Simulation summary

Ti2Be17 (space group R-3m); DFT-r2SCAN; interband ε2 at 0.5 eV: 57; interband ε2 at 0.75 eV: 36; interband ε2 at 1 eV: 34; interband ε2 at 1.25 eV: 30; interband ε2 at 1.5 eV: 22; interband ε2 at 2 eV: 17
ScUF6 (space group Fm-3m); r2SCAN+U shifted to the HSE06 gap; long-wavelength limit of the optical refractive index n∞: 1.49; electronic part of the relative permittivity (εel): 2.22; n(589 nm): 1.58; direct absorption onset at α = 1 μm⁻¹: 2.53 eV; calculated offset of the absorption onset above the band gap: 0.02 eV; direct absorption onset at α = 10 μm⁻¹: 2.57 eV
Mg2As2S4BrCl (space group Cm); DFT-PBEsol; lowest optical phonon frequency at Γ (imaginary shown as negative): 49.19 cm⁻¹; average ε∞: 7.330; directionally averaged long-wavelength refractive index: 2.707
TlAlSiO4 (space group R3c); DFT-r2SCAN; calculated Eg^dir: 4.55 eV
BiInS3 (space group Pnma), interstitial S; DFT-HSE06 (remark: further charges may be stable); charge-state transition level (4+/2+) referenced to the VBM: 0.59 eV; charge-state transition level (4+/2+) under the CBM: 1.59 eV; charge-state transition level (2+/0) referenced to the VBM: 1.09 eV; charge-state transition level (2+/0) under the CBM: 1.08 eV
Pt2Ag3 (space group I4/mmm), (101) surface, 5.5 Å film; SevenNet-0 (machine-learned potential); γ_surf: 1.3 J m-2
Sc3NiC4 (space group Immm); DFT-r2SCAN; intensity reflection coefficient at 450 nm: 36 %; intensity reflection coefficient at 550 nm: 43 %; intensity reflection coefficient at 633 nm: 46 %; intensity reflection coefficient at 650 nm: 46 %
ordered Hg0.5Zn0.5S (space group Cm), substitutional N on the S site (N_S), Wyck. 2a, frac. coords. 0.93 0 0.32, most defect-favoring growth limit; r2SCAN with HSE06 band edges; defect formation energy E^f for a mid-gap Fermi level: 3.59 eV